Calculations on cubic AlCuRu (F4̄3m, cubic) with r2SCAN yield a unit-cell volume of 178.4 Å³ and a number of atoms in the cell of 12.
Calculations on orthorhombic NiSO₄ (Cmcm, orthorhombic) with vdW-DF-cx yield a unit-cell volume (24 atoms) of 252.2 Å³.